P63/mmc TaS2(0001) on Pnma ZrPtGe(001)
functional: r2SCAN+rVV10
work of separation (WoS): 1.39 J m-2
shortest nearest-neighbour distance across the interface: 2.36 Å
work function difference (TaS2 minus ZrPtGe): 1.64 eV

Fm-3m Al(110) on Pm-3m PrHg(110)
functional: r2SCAN+rVV10
work of separation (WoS): 1.84 J m-2
shortest nearest-neighbour distance across the interface: 2.73 Å
work function difference (Al minus PrHg): 0.881 eV

orthorhombic GdAlO3 (100)/tetragonal ZrO2 (100)
functional: r2SCAN+rVV10
work of separation (WoS): 2.20 J m-2
shortest nearest-neighbour distance across the interface: 2.14 Å
interface dipole potential step ΔV: -0.22 eV

monoclinic HfO2 (10-1)/wurtz-stannite AgCd2GaS4 (110)
functional: r2SCAN+rVV10
work of separation (WoS): 0.687 J m-2
shortest nearest-neighbour distance across the interface: 2.30 Å
interface dipole potential step ΔV: -0.298 eV

Pm-3m LaPd3(111) on P-62m Pt2Ge(11-21)
functional: r2SCAN+rVV10
work of separation (WoS): 2.73 J m-2
shortest nearest-neighbour distance across the interface: 2.48 Å
work function difference (LaPd3 minus Pt2Ge): -1.79 eV

tetragonal TiAl (110)/TaN (10-10) [P-6m2]
functional: r2SCAN+rVV10
work of separation (WoS): 3.66 J m-2
shortest nearest-neighbour distance across the interface: 1.91 Å
work function difference (TiAl minus TaN): -1.36 eV

P63/mmc Zr3Al3C5(0001) on C2/m TaSb2(20-1)
functional: r2SCAN+rVV10
work of separation (WoS): 2.01 J m-2
shortest nearest-neighbour distance across the interface: 2.65 Å
work function difference (Zr3Al3C5 minus TaSb2): -2.05 eV

tetragonal WSi2 (001)/half-Heusler VFeSb (110)
functional: r2SCAN+rVV10
remark: this method failed a lab check: work of separation
work of separation (WoS): 3.16 J m-2

tetragonal ZrSiS (001)/cubic LaRh2 (100)
functional: r2SCAN+rVV10
work of separation (WoS): 1.84 J m-2
shortest nearest-neighbour distance across the interface: 2.32 Å
work function difference (ZrSiS minus LaRh2): 0.86 eV

α-Pt2Si (101)/L10 MnPt (110)
functional: r2SCAN+rVV10
work of separation (WoS): 3.01 J m-2
shortest nearest-neighbour distance across the interface: 2.49 Å
work function difference (Pt2Si minus MnPt): 0.61 eV

fcc Pt (111)/orthorhombic HfSi2 (021)
functional: r2SCAN+rVV10
work of separation (WoS): 4.42 J m-2
shortest nearest-neighbour distance across the interface: 2.25 Å
work function difference (Pt minus HfSi2): 0.983 eV

hexagonal Zr (0001)/tetragonal Nb21S8 (100)
functional: r2SCAN+rVV10
work of separation (WoS): 3.61 J m-2
shortest nearest-neighbour distance across the interface: 2.60 Å
work function difference (Zr minus Nb21S8): 0.43 eV

cubic ZrRu (100)/emplectite BiCuS2 (001)
functional: r2SCAN+rVV10
remark: this method failed a lab check: work of separation
work of separation (WoS): 3.36 J m-2

tetragonal ZnSiAs2 (110)/orthorhombic InS (100)
functional: r2SCAN+rVV10
work of separation (WoS): 0.61 J m-2
shortest nearest-neighbour distance across the interface: 2.16 Å
interface dipole potential step ΔV: -0.26 eV

bilayer of ScAgP2S6
functional: r2SCAN+rVV10
remark: this method failed a lab check: work of separation
reversible work of separation per unit interface area: 0.246 J m-2

orthorhombic PtGe2 (101)/fcc Cu (111)
functional: r2SCAN+rVV10
work of separation (WoS): 2.62 J m-2
shortest nearest-neighbour distance across the interface: 2.32 Å

cubic Laves phase NdPt2 (110)/cubic K2SnCl6 (110)
functional: r2SCAN+rVV10
remark: this method failed a lab check: work of separation
work of separation (WoS): 1.69 J m-2

hexagonal BN (0001)/cubic CrN (100)
functional: r2SCAN+rVV10
work of separation (WoS): 0.62 J m-2
shortest nearest-neighbour distance across the interface: 2.58 Å
interface dipole potential step ΔV: -0.86 eV

monoclinic SrGeO3 (100)/chalcopyrite AgAlTe2 (110)
functional: r2SCAN+rVV10
work of separation (WoS): 0.73 J m-2
shortest nearest-neighbour distance across the interface: 1.74 Å
interface dipole potential step ΔV: -1.60 eV

trigonal SrZn2As2 (0001)/monoclinic PrCuS2 (001)
functional: r2SCAN+rVV10
work of separation (WoS): 0.58 J m-2
shortest nearest-neighbour distance across the interface: 2.28 Å
interface dipole potential step ΔV: -0.18 eV

α-Li3N (10-10)/rhombohedral Al2O3 (11-23)
functional: r2SCAN+rVV10
work of separation (WoS): 2.47 J m-2
shortest nearest-neighbour distance across the interface: 1.81 Å
interface dipole potential step ΔV: -0.772 eV

cubic TaN (100)/cubic TiN (100)
functional: r2SCAN+rVV10
work of separation (WoS): 3.19 J m-2
shortest nearest-neighbour distance across the interface: 2.15 Å
work function difference (TaN minus TiN): 0.396 eV

AgMg (110) coating on FeSi-type RhSi (110)
functional: r2SCAN+rVV10
interfacial cleavage energy: 2.24 J m-2
work of adhesion (capped at twice the metal surface energy): 2.18 J m-2
equilibrium contact angle: 0 deg
interface distance d_int: 1.78 Å

Fm-3m LiCl(100) on I-42d MgGeP2(001)
functional: r2SCAN+rVV10
work of separation (WoS): 0.370 J m-2
shortest nearest-neighbour distance across the interface: 2.45 Å
interface dipole potential step ΔV: -0.908 eV